According to r2SCAN, PmScNpO₆ (space group P3̄1c, #163) (remark: 4f levels left out) has an energy above the ground-state hull of 10 meV per atom, a ρ of 6.70 g/cm³ and a net non-4f magnetic moment of 1 μB per formula unit.